With r2SCAN+rVV10, we obtain for a-Hf37.4O38.2N24.4 (remark: a learned potential made the glass) a vibrational entropy at 300 K of 2.49 k_B per atom and a zero-point energy of 67.6 meV per atom.
With DFT (r2SCAN), we obtain for Ca2PdGe (P21/m) a ΔE_hull of 54 meV per atom, a cohesive energy of 3.77 eV per atom, an electronic density of states at the Fermi level N(EF) of 0.25 per eV per atom, a bare linear specific-heat coefficient γb of 2.36 mJ/(mol K²) and a theoretical density of 4.32 g/cm^3.